Compound; Symmetry; Method; Result
NdZnAsO; P4/nmm, #129; r2SCAN; "closest Nd–O contact distance 2.34 Å; closest Zn–As contact distance 2.55 Å"
Sc₂HfRu₃; P4/mmm, #123; r2SCAN; "closest Hf–Ru contact distance 2.76 Å; closest Sc–Ru contact distance 2.76 Å"